Calculated properties

r2SCAN+U run on copper cobalt oxide CuCoO3 (R-3), for T = 600 K finished: median free path (heat carriers) = 43 nm, median speed (heat carriers) = 4.1 km/s, median lifetime (heat carriers) = 8.6 ps
r²SCAN run on ordered Sn0.875Ge0.125O2 (Immm), for T = 300 K finished: median free path (heat carriers) = 75 nm, median speed (heat carriers) = 3.6 km/s, median lifetime (heat carriers) = 19 ps
r2SCAN+U run on SrMn3P3O12 (Imma), for T = 300 K finished: median free path (heat carriers) = 32 nm, median speed (heat carriers) = 3.1 km/s, median lifetime (heat carriers) = 8.3 ps
r2SCAN+U run on Ni5(SeO3)4Br2 (P-1), at 600 K finished: median free path (heat carriers) = 17 nm, median speed (heat carriers) = 2.4 km/s, median lifetime (heat carriers) = 6.8 ps
r²SCAN run on ordered In0.5Ga0.5F3 (R-3), for T = 600 K finished: median free path (heat carriers) = 10 nm, median speed (heat carriers) = 3.0 km/s, median lifetime (heat carriers) = 3.2 ps
r²SCAN run on tetragonal MoSrO4, for T = 300 K finished: median free path (heat carriers) = 17 nm, median speed (heat carriers) = 2.5 km/s, median lifetime (heat carriers) = 6.0 ps
r2SCAN+rVV10 run on ScSiTe3 (P-31m), for T = 600 K finished: median free path (heat carriers) = 31 nm, median speed (heat carriers) = 1.9 km/s, median lifetime (heat carriers) = 14 ps
r2SCAN+U run on CaMg2VF8 (Cmmm), at 300 K finished: median free path (heat carriers) = 12 nm, median speed (heat carriers) = 3.2 km/s, median lifetime (heat carriers) = 3.5 ps
r²SCAN run on terbium oxide Tb2O3 (Ia-3), for T = 600 K finished: median free path (heat carriers) = 67 nm, median speed (heat carriers) = 2.6 km/s, median lifetime (heat carriers) = 22 ps
r2SCAN+rVV10 run on Ba6PdSe5 (C2/m), at 300 K finished: median free path (heat carriers) = 33 nm, median speed (heat carriers) = 1.6 km/s, median lifetime (heat carriers) = 19 ps
r2SCAN+U run on magnesium manganese indium oxide MgMnInO4 (P4122), for T = 600 K finished: median free path (heat carriers) = 42 nm, median speed (heat carriers) = 3.5 km/s, median lifetime (heat carriers) = 10 ps
r²SCAN run on Li5NBr2 (Immm), for T = 300 K finished: median free path (heat carriers) = 20 nm, median speed (heat carriers) = 2.4 km/s, median lifetime (heat carriers) = 7.3 ps
r²SCAN run on Mn2Co21B6 (Fm-3m), at 600 K finished: median free path (heat carriers) = 11 nm, median speed (heat carriers) = 3.1 km/s, median lifetime (heat carriers) = 3.7 ps
r2SCAN+U run on CrLaSbO6 (Cc), for T = 300 K finished: median free path (heat carriers) = 22 nm, median speed (heat carriers) = 2.9 km/s, median lifetime (heat carriers) = 7.8 ps
r²SCAN run on brownmillerite In2Sr2O5 (Ima2), for T = 300 K finished: median free path (heat carriers) = 28 nm, median speed (heat carriers) = 2.6 km/s, median lifetime (heat carriers) = 9.4 ps
r²SCAN run on zirconium germanide Zr5Ge4 (P41212), for T = 600 K finished: median free path (heat carriers) = 20 nm, median speed (heat carriers) = 3.1 km/s, median lifetime (heat carriers) = 6.2 ps